Calculated properties

| Formula | Symmetry | Method | Remark | E_MCA (positive: easy axis, negative: easy plane) [meV per atom] | MCA energy density (+ easy axis, − easy plane) [MJ/m³] |
|---|---|---|---|---|---|
| VMnIrCo | Pmmm | LDA | doubtful | -0.086 | -1.193 |
| CuAuMn2N | P4/mmm | PBEsol | doubtful | 0.008 | 0.112 |